Computed values

Compound	Space group	Theory	Magnetic moment per formula unit [μB]
Cd2SrSi2	I4/mmm, #139	r²SCAN	0.00
WFePt2	I4/mmm	PBEsol	2.02